InRu2Ti in P4/mmm by r²SCAN -> energy above the convex hull 41 meV atom⁻¹, cohesive energy 5.38 eV atom⁻¹, density of states at the Fermi level 0.76 per eV per atom, bare electronic specific heat coefficient γ 7.20 mJ/(mol K²), density 9.82 g/cm3
LaRh3Sn2 in Imma by r²SCAN -> energy above the convex hull 49 meV atom⁻¹, cohesive energy 5.18 eV atom⁻¹, density of states at the Fermi level 0.18 per eV per atom, bare electronic specific heat coefficient γ 2.52 mJ/(mol K²), density 9.40 g/cm3, ΔH_f (incl. SOC) -0.711 eV atom⁻¹
CdCoTb4 in F-43m by r²SCAN -> energy above the convex hull 0.0 meV atom⁻¹, density of states at the Fermi level 0.67 per eV per atom, bare electronic specific heat coefficient γ 9.48 mJ/(mol K²), density 8.92 g/cm3
Ba2Mg4In3Al in P-4m2 by r²SCAN -> energy above the convex hull 58 meV atom⁻¹, cohesive energy 2.48 eV atom⁻¹, density of states at the Fermi level 0.54 per eV per atom, bare electronic specific heat coefficient γ 12.7 mJ/(mol K²), density 4.21 g/cm3